We ran PET-MAD-S 1.6 (machine-learned potential) on Mo2WSi6 (C222) and found that its min. optical phonon freq. at Γ (imag. as negative) is 167.6 cm⁻¹.
When the point defect La_Sr in hexagonal Sr4Nb2O9 (P6_3/m, No. 176) (crystallographic site 2b, atomic coordinates (0, 0, 0)) is calculated with hybrid DFT (HSE06), the trap level E_t − E_v (+1/0) is 4.55 eV and the trap depth E_c − E_t (+1/0) is 0.86 eV.
We ran DFT (r2SCAN) on the (001) triclinic Ba2Cu2CrF12 surface (P-1, No. 2) (outermost layer F, subsurface F) and found that its γ_surf is 0.60 J/m².
When amorphous Ti59La41 oxide is calculated with r2SCAN+rVV10 (remark: a learned potential made the glass), the clamped-ion relative permittivity is 4.62 and the relative permittivity ε_r (static) is 24.8.
When Ta2VSb (Ama2) is calculated with DFT (r2SCAN) (remark: metallic, and in good metals electrons carry most of the heat), the bulk modulus divided by modulus of rigidity is 2.16, the longitudinal wave speed c_L is 4.92 km s⁻¹, the transverse sound velocity is 2.63 km s⁻¹, the average speed of sound is 2.94 km s⁻¹, the Debye temperature (Θ_D) is 339 K and the glass limit of κ_lat is 0.85 W/mK.
Experimentally, SnGeS3 (monoclinic) has a band gap of 2.23 eV. When SnGeS3 (P-31m) is calculated with DFT (LDA), the computed E_gap is 0.00 eV.
We ran DFT (r2SCAN) on rhombohedral Sc4Ag3In (R-3m, No. 166) and found that its nearest-neighbour Sc–Ag distance is 2.90 Å and its nearest-neighbour Sc–In distance is 3.02 Å.
We ran DFT (r2SCAN) on Ag2CdZn3Ga2S8 (P1) (+3% uniaxial strain along [010]) and found that its longest Cd–neighbour distance in the first coordination sphere is 2.548 Å and its strain averaged over the two transverse directions is -0.956 %.
When monoclinic Sr2FeTaO6 (P2_1/c, No. 14) (300 K) is calculated with r2SCAN+U, the κ_L is 3.3 W/mK, the isotopically pure lattice thermal conductivity is 3.3 W/mK, the lattice thermal conductivity of a polycrystal with 100 nm grains is 2.9 W/mK, the lattice thermal diffusivity is 1.2 mm²/s, the constant-volume heat capacity is 2.67 MJ/(m³ K) and the specific-heat-weighted anharmonic phonon linewidth in percent of frequency is 3.3.
When triclinic C9H14O4S (P-1, No. 2) is calculated with hybrid DFT (HSE06), the computed minimum direct band gap is 5.60 eV and the computed electronic band gap E_g with SOC included is 5.58 eV.
We ran r2SCAN with HSE06 band edges on the point defect H_i in B8 BaO (remark: further charges may be stable) and found that its trap level E_t − E_v (+1/−1) is 2.75 eV and its trap depth E_c − E_t (+1/−1) is 1.06 eV.
We ran DFT (r2SCAN) on tetragonal YCu4P3 (P4/nmm, No. 129) (remark: metallic, and in good metals electrons carry most of the heat) and found that its bulk modulus divided by modulus of rigidity is 2.59, its longitudinal wave speed c_L is 5.45 km s⁻¹, its transverse sound velocity is 2.75 km s⁻¹, its average speed of sound is 3.09 km s⁻¹, its Debye temperature (Θ_D) is 376 K and its glass limit of κ_lat is 1.0 W/mK.
We ran DFT (r2SCAN) on tetragonal La2ZnGa (P4/mmm, No. 123) and found that its unscreened Drude plasma energy is 3.52 eV, its smallest eigenvalue of the unscreened plasma frequency tensor is 3.34 eV, its lowest plasmon excitation energy is 12.05 eV, its Q_LSP (−ε′/ε″) at 633 nm is 0.12, its solar-weighted absorptance of an optically thick sample is 38 % and its visible transmittance T_vis at a film thickness of 10 nm is 19 %.
When monoclinic Cs2In2Bi2O (C2/m, No. 12) is calculated with r2SCAN+rVV10, the zz component of the O electric-field-gradient tensor in its principal axis system is 10.7 ×10²¹ V/m², the η of the EFG at O is 0.04, the unsigned quadrupole coupling constant (QCC) of O is 6.64 MHz and the highest pure quadrupole resonance frequency of oxygen is 1.99 MHz.
When monoclinic Ni2Pd8Cu (C2/m, No. 12) is calculated with DFT (r2SCAN), the nearest-neighbour Ni–Pd distance is 2.60 Å, the nearest-neighbour Pd–Cu distance is 2.66 Å and the shortest Pd–Pd distance is 2.68 Å.
When Mg6AlBi (Amm2) is calculated with DFT (r2SCAN), the ⟨q_Bader⟩(Al) is -2.36 e and the ⟨q_Bader⟩(Bi) is -2.30 e.